Crystal  Symmetry  Functional  Photon energy at which the direct absorption coefficient reaches 1 μm⁻¹ [eV]  Calculated energy difference ΔE (absorption onset minus band gap) [eV]  Photon energy at which the direct absorption coefficient reaches 10 μm⁻¹ [eV]  Direct optical absorption coefficient α at λ = 589 nm [per μm]  Maximum theoretical PV efficiency for a 0.5-micrometer-thick absorber (direct absorption only) [%]
monoclinic BaNbO$_{2}$(AsO$_{4}$)  P2$_{1}$/c  r2SCAN shifted to the HSE06 gap  5.40  0.12  5.78  0.00  0.0
monoclinic Cs$_{4}$Ge(P$_{2}$S$_{6}$)$_{2}$  C2/c  r2SCAN+rVV10 shifted to the HSE06 gap  3.35  0.16  4.01  0.00  1.9